According to DFT (r2SCAN), BiNPa3 (Pm-3m) has a total magnetic moment of 0.00 μB/formula unit.

At the DFT (r2SCAN) level, BaAl4O7 (Pnma) shows a total magnetic moment of 0.00 μB/formula unit.

At the r2SCAN+U level, AgPdCrF6 (Cm) shows a total magnetic moment of 0.00 μB/formula unit.

According to DFT (r2SCAN), V4Cr2C3H3 (C2/m) has a total magnetic moment of 0.00 μB/formula unit.

According to optB88-vdW, Ru2CoPt4Cu (P4/mmm) (remark: another spin order may be lower) has a total magnetic moment of 3.97 μB/formula unit.

According to DFT (r2SCAN), CsTa16C8P4Se8 (P3m1) has a total magnetic moment of 0.00 μB/formula unit.

According to rMS-RPBEl, DyMg3 (Fm-3m) (remark: not the ground state) has a total magnetic moment of 4.7 μB/formula unit.

According to DFT (r2SCAN), HgNa2Se4Sn (Pmn21) has a total magnetic moment of 0.00 μB/formula unit.